Formula	Space group	Functional	Result
Ni₂HfLa	P4/mmm	DFT-r2SCAN	absolute value of eQV_zz/h at the hafnium nucleus 1665 MHz; highest-frequency Hf NQR line 357 MHz; Ni-site Vzz -3.60 ×10²¹ V/m²; EFG asymmetry (Ni) 0.00; absolute value of eQV_zz/h at the nickel nucleus 14.1 MHz; highest-frequency Ni NQR line 7.05 MHz
GaPd₄Ba₂Ge₃	P4̄m2	DFT-r2SCAN	absolute value of eQV_zz/h at the gallium nucleus 3.15 MHz; highest-frequency Ga NQR line 1.57 MHz
ZrInMnSe₃	Cmcm	DFT-r2SCAN	absolute value of eQV_zz/h at the indium nucleus 38.3 MHz; highest-frequency In NQR line 5.96 MHz; Zr-site Vzz 1.42 ×10²¹ V/m²; EFG asymmetry (Zr) 0.16; absolute value of eQV_zz/h at the zirconium nucleus 6.04 MHz; highest-frequency Zr NQR line 1.80 MHz
Au₂CuPd	P4/mmm	DFT-r2SCAN	absolute value of eQV_zz/h at the copper nucleus 3.98 MHz; highest-frequency Cu NQR line 1.99 MHz
PtScGe	P6₃mc	DFT-r2SCAN	absolute value of eQV_zz/h at the germanium nucleus 43.1 MHz; highest-frequency Ge NQR line 7.19 MHz
BaKPS₄	Pnma	r2SCAN+rVV10	absolute value of eQV_zz/h at the barium nucleus 36.1 MHz; highest-frequency Ba NQR line 18.5 MHz; P-site Vzz 0.66 ×10²¹ V/m²; EFG asymmetry (P) 0.31
Mo₃VNb	Cmcm	DFT-r2SCAN	absolute value of eQV_zz/h at the vanadium nucleus 0.978 MHz; highest-frequency V NQR line 0.209 MHz
SrLaPt	Pmmn	r2SCAN+rVV10	absolute value of eQV_zz/h at the lanthanum nucleus 15.9 MHz
LaMgRh2Si2	P-3m1	DFT-r2SCAN	absolute value of eQV_zz/h at the magnesium nucleus 11.4 MHz; highest-frequency Mg NQR line 3.41 MHz; Rh-site Vzz 2.16 ×10²¹ V/m²; EFG asymmetry (Rh) 0.00; Si-site Vzz -1.15 ×10²¹ V/m²; EFG asymmetry (Si) 0.00
GaSr₃Na₃As₄	P6₃mc	r2SCAN+rVV10	absolute value of eQV_zz/h at the strontium nucleus 20.0 MHz; highest-frequency Sr NQR line 3.06 MHz; Ga-site Vzz 3.00 ×10²¹ V/m²; EFG asymmetry (Ga) 0.00; absolute value of eQV_zz/h at the gallium nucleus 12.4 MHz; highest-frequency Ga NQR line 6.20 MHz
C12H30IKN6O6	R-3	r2SCAN+rVV10	absolute value of eQV_zz/h at the oxygen nucleus 9.74 MHz; highest-frequency O NQR line 2.66 MHz; N-site Vzz -8.14 ×10²¹ V/m²; EFG asymmetry (N) 0.22; absolute value of eQV_zz/h at the nitrogen nucleus 4.02 MHz; highest-frequency N NQR line 3.24 MHz
BiY₆Sb₂Se₃	C2/m	r2SCAN+rVV10	absolute value of eQV_zz/h at the antimony nucleus 31.1 MHz; highest-frequency Sb NQR line 9.34 MHz
NiSc	Pnma	DFT-r2SCAN	absolute value of eQV_zz/h at the nickel nucleus 16.8 MHz; highest-frequency Ni NQR line 8.47 MHz
C10H10N2O2	P21/c	r2SCAN+rVV10	absolute value of eQV_zz/h at the nitrogen nucleus 4.56 MHz; highest-frequency N NQR line 3.93 MHz
CuNiCa₂As₂	P6̄m2	DFT-r2SCAN	absolute value of eQV_zz/h at the copper nucleus 45.8 MHz; highest-frequency Cu NQR line 22.9 MHz
C₈H₅F₃OS	P2₁/c	r2SCAN+rVV10	absolute value of eQV_zz/h at the sulfur nucleus 30.1 MHz; highest-frequency S NQR line 16.9 MHz
ZnZr₄Si	P4/mcc	DFT-r2SCAN	absolute value of eQV_zz/h at the zinc nucleus 14.9 MHz; highest-frequency Zn NQR line 4.48 MHz; Si-site Vzz 4.68 ×10²¹ V/m²; EFG asymmetry (Si) 0.00
Co₃HfB₂	P6/mmm	DFT-r2SCAN	absolute value of eQV_zz/h at the cobalt nucleus 29.2 MHz; highest-frequency Co NQR line 6.08 MHz; B-site Vzz -0.73 ×10²¹ V/m²; EFG asymmetry (B) 0.00; absolute value of eQV_zz/h at the boron nucleus 0.719 MHz; highest-frequency B NQR line 0.360 MHz
Cs2In2As2O7	Imm2	DFT-r2SCAN	absolute value of eQV_zz/h at the arsenic nucleus 175 MHz; highest-frequency As NQR line 87.7 MHz
AuLaBaTe₃	Pnma	r2SCAN+rVV10	absolute value of eQV_zz/h at the lanthanum nucleus 11.3 MHz; highest-frequency La NQR line 2.17 MHz
K2TiI2Cl4	I4/mmm	r2SCAN+rVV10	absolute value of eQV_zz/h at the titanium nucleus 28.8 MHz; highest-frequency Ti NQR line 6.16 MHz; I-site Vzz 28.5 ×10²¹ V/m²; EFG asymmetry (I) 0.00; absolute value of eQV_zz/h at the iodine nucleus 474 MHz; highest-frequency I NQR line 142 MHz
ZnLa₂SrO₅	I4/mcm	DFT-r2SCAN	absolute value of eQV_zz/h at the lanthanum nucleus 28.5 MHz; highest-frequency La NQR line 5.47 MHz; Zn-site Vzz -4.48 ×10²¹ V/m²; EFG asymmetry (Zn) 0.00; absolute value of eQV_zz/h at the zinc nucleus 13.2 MHz; highest-frequency Zn NQR line 3.96 MHz
Cu₆GeTaS₈	P6₃mc	DFT-r2SCAN	absolute value of eQV_zz/h at the tantalum nucleus 89.2 MHz; highest-frequency Ta NQR line 19.1 MHz
Au₁₀Cu₂La	Fmmm	DFT-r2SCAN	absolute value of eQV_zz/h at the lanthanum nucleus 1.76 MHz; highest-frequency La NQR line 0.343 MHz; Cu-site Vzz 3.19 ×10²¹ V/m²; EFG asymmetry (Cu) 0.34